DFT results

Zn1.25Mg0.75PN3 (Cmc21), random alloy / DFT-HSE06 / calculated electronic band gap 4.48 eV
tetragonal radium yttrium chromium oxide (Ra2YCr3O8) (P4/mmm) / DFT-HSE06 / calculated electronic band gap 0.00 eV
orthorhombic La2InGa2 intermetallic (Cmmm) / DFT-r2SCAN / calculated electronic band gap 0.00 eV
monoclinic cadmium plutonium chloride (CdPuCl6) (C2/m) / DFT-HSE06 / calculated electronic band gap 2.59 eV